At the DFT (r2SCAN) level, LaYIr4Si4 (P4/mmm) shows a ΔE_hull of 0.0 meV atom⁻¹, a cohesive energy per atom of 6.67 eV per atom, a total DOS at the Fermi energy of 0.35 per eV per atom, an unrenormalised electronic heat capacity coefficient of 8.2 mJ/(mol K²), a ρ_calc of 10.82 g/cc and an energy of formation including the spin-orbit interaction of -1.133 eV per atom.

According to DFT (r2SCAN), orthorhombic Al3 Cu2 Ni1 Sc2 Y1 (Amm2, #38) has a ΔE_hull of 18 meV atom⁻¹, a cohesive energy per atom of 4.46 eV per atom, a total DOS at the Fermi energy of 0.70 per eV per atom, an unrenormalised electronic heat capacity coefficient of 14.94 mJ/(mol K²) and a ρ_calc of 4.79 g/cc.

According to DFT (r2SCAN), VFeNiSi (F-43m) has a ΔE_hull of 113 meV atom⁻¹, a cohesive energy per atom of 5.02 eV per atom, a total DOS at the Fermi energy of 0.62 per eV per atom, an unrenormalised electronic heat capacity coefficient of 5.84 mJ/(mol K²) and a ρ_calc of 7.06 g/cc.

At the DFT (r2SCAN) level, V5Mn4Ir (P4/mmm) shows a ΔE_hull of 61 meV atom⁻¹, a cohesive energy per atom of 4.61 eV per atom, a total DOS at the Fermi energy of 0.58 per eV per atom, an unrenormalised electronic heat capacity coefficient of 13.7 mJ/(mol K²), a ρ_calc of 8.23 g/cc and an energy of formation including the spin-orbit interaction of -0.272 eV per atom.

At the DFT (r2SCAN) level, tetragonal Ag1 Cu2 Se4 Si1 (I-42m, #121) shows a ΔE_hull of 10 meV atom⁻¹, a cohesive energy per atom of 3.51 eV per atom, a total DOS at the Fermi energy of 0.86 per eV per atom, an unrenormalised electronic heat capacity coefficient of 16.24 mJ/(mol K²) and a ρ_calc of 5.49 g/cc.

At the DFT (r2SCAN) level, YPd7Ga2 (I4/mmm) shows a ΔE_hull of 54 meV atom⁻¹, a cohesive energy per atom of 4.54 eV per atom, a total DOS at the Fermi energy of 0.17 per eV per atom, an unrenormalised electronic heat capacity coefficient of 3.9 mJ/(mol K²) and a ρ_calc of 9.71 g/cc.

At the DFT (r2SCAN) level, tetragonal Ir4 Mg1 Sn3 Y2 (P-4m2, #115) shows a ΔE_hull of 120 meV atom⁻¹, a cohesive energy per atom of 5.41 eV per atom, a total DOS at the Fermi energy of 0.50 per eV per atom, an unrenormalised electronic heat capacity coefficient of 11.9 mJ/(mol K²), a ρ_calc of 10.74 g/cc and an energy of formation including the spin-orbit interaction of -0.567 eV per atom.

At the DFT (r2SCAN) level, orthorhombic Ir1 Mn3 V4 (Pmmm, #47) shows a ΔE_hull of 65 meV atom⁻¹, a cohesive energy per atom of 4.73 eV per atom, a total DOS at the Fermi energy of 0.65 per eV per atom, an unrenormalised electronic heat capacity coefficient of 12.16 mJ/(mol K²), a ρ_calc of 8.51 g/cc and an energy of formation including the spin-orbit interaction of -0.295 eV per atom.

At the DFT (r2SCAN) level, Y2PdPt (P21/m) shows a ΔE_hull of 0.0 meV atom⁻¹, a cohesive energy per atom of 5.65 eV per atom, a total DOS at the Fermi energy of 0.65 per eV per atom, an unrenormalised electronic heat capacity coefficient of 6.12 mJ/(mol K²), a ρ_calc of 8.97 g/cc and an energy of formation including the spin-orbit interaction of -1.128 eV per atom.

According to r2SCAN+U, monoclinic Cr2 O8 Rb1 Sn1 (C2/m, #12) has a ΔE_hull of 81 meV atom⁻¹, a total DOS at the Fermi energy of 0.24 per eV per atom, an unrenormalised electronic heat capacity coefficient of 6.8 mJ/(mol K²), a ρ_calc of 3.66 g/cc and an energy of formation including the spin-orbit interaction of -1.832 eV per atom.

At the DFT (r2SCAN) level, Au8In3Ge2 (C2/m) shows a ΔE_hull of 86 meV atom⁻¹, a cohesive energy per atom of 3.30 eV per atom, a total DOS at the Fermi energy of 0.28 per eV per atom, an unrenormalised electronic heat capacity coefficient of 8.7 mJ/(mol K²), a ρ_calc of 12.83 g/cc and an energy of formation including the spin-orbit interaction of -0.045 eV per atom.

At the r2SCAN+rVV10 level, trigonal Cr1 In1 Te2 (P-3m1, #164) shows a ΔE_hull of 63 meV atom⁻¹, a cohesive energy per atom of 3.21 eV per atom, a total DOS at the Fermi energy of 0.32 per eV per atom, an unrenormalised electronic heat capacity coefficient of 3.04 mJ/(mol K²), a ρ_calc of 6.37 g/cc and an energy of formation including the spin-orbit interaction of -0.348 eV per atom.